Crystal; Symmetry; Method; Remark; Total spin moment per formula unit [μB]
B₆Sb; P3̄m1; r2SCAN+rVV10; -; 0.00
B₆Bi₂O₉; P321; r2SCAN+rVV10; -; 0.00
CdCr₄MnS₈; F4̄3m; r2SCAN; -; 7.0
S₆Ta₃Ti; P6₃22; r2SCAN; -; 1.02
AsGePZn; Cc; r2SCAN; -; 0.00
Al₁₅Er₄Y; R3̄m; r2SCAN; 4f moments left out; 0.00
RhRuSbSc; F4̄3m; r2SCAN; -; 1.0
C₃N₃Ti₄V₂; P3m1; PBEsol+SOC; another spin order may be lower; 1.85